Calculated properties

DFT-PBEsol predicts that Ru3Ni [Pmmm, #47] has a unit cell volume (Z = 1) of 50.73 Å³.

DFT-PBEsol predicts that KNa2AuO2 [Pnnm, #58] has a unit cell volume (Z = 2) of 214.9 Å³.

DFT (r2SCAN) gives SnSi5 [P3m1, #156] a unit cell volume of 133.9 Å³ and a number of atoms in the cell of 6.

r2SCAN+U predicts that TiVO4 [P1, #1] has a unit cell volume of 270.2 Å³, a number of atoms in the cell of 24 and a volume per atom of 11.26 Å³.

vdW-DF3-opt1 gives WPd3 [Fmmm, #69] a unit cell volume of 235.6 Å³ and a number of formula units Z of 4.

DFT-PBE predicts that Y6CoTe2 [P-62m] has a unit cell volume (Z = 1) of 239.4 Å³.

DFT-PBE predicts that Si3CO8 [C2, #5] has a unit cell volume of 294.0 Å³ and a number of atoms in the cell of 24.

DFT (LDA) predicts that PbO (lead monoxide) [I4/m, #87] has a unit cell volume (Z = 8) of 336.0 Å³.

DFT-PBEsol gives CdPtSn [F-43m, #216] a unit cell volume of 255.8 Å³ and a number of formula units Z of 4.

DFT (r2SCAN) predicts that Hf3Mo3As2P [P-62m, #189] has a unit cell volume of 147.0 Å³ and a number of atoms in the cell of 9.

hybrid DFT (HSE06) gives Ga2AlN3 [Pmn21] a unit cell volume of 132.5 Å³, a number of atoms in the cell of 12 and a volume per atom of 11.04 Å³.

SevenNet-0 (machine-learned potential) predicts that Ni7Pb [P-6m2, #187] has a unit cell volume of 98.45 Å³ and a number of formula units Z of 1.

PET-OMat-S (machine-learned potential) gives rock-salt silver monofluoride a unit cell volume of 126.5 Å³ and a number of atoms in the cell of 8.

DFT (r2SCAN) gives PbTaS2 [P63/mmc] a unit cell volume of 175.1 Å³ and a number of formula units Z of 2.

r2SCAN+U+rVV10 predicts that LuCuO3 [Pnma] has a unit cell volume (20 atoms) of 214.4 Å³.

PET-OMAD-S (machine-learned potential) gives Ga3AlO6 [R3] a unit cell volume (hexagonal axes) of 282.7 Å³, a number of atoms in the cell of 30 and a volume per atom of 9.423 Å³.

DFT-PBEsol gives Lu3TiH8 [Pm-3m] a unit cell volume (Z = 1) of 111.5 Å³.

DFT (r2SCAN) predicts that TiAl3-type Pd3In has a unit cell volume (8 atoms) of 127.9 Å³.

DFT-PBEsol gives IrCuCdGa [I-4m2, #119] a unit cell volume of 117.5 Å³ and a number of formula units Z of 2.

DFT-PBEsol gives Ti6Ge5 [Ibam, #72] a unit cell volume of 682.0 Å³ and a number of atoms in the cell of 44.

r2SCAN+U predicts that Fe3O4 (ferrosoferric oxide) [Imma, #74] has a unit cell volume of 300.7 Å³, a number of formula units Z of 4 and a volume per atom of 10.74 Å³.

DFT (r2SCAN) gives LaPd2SbAs [Cmcm] a unit cell volume of 427.1 Å³, a number of atoms in the cell of 20 and a volume per atom of 21.35 Å³.

BEEF-vdW gives Mg3Sn5O13 [P-1, #2] a unit cell volume of 514.9 Å³ and a number of formula units Z of 2.

DFT-PBEsol predicts that BeF2 (beryllium fluoride) [Fm-3m, #225] has a unit cell volume (12 atoms) of 92.41 Å³.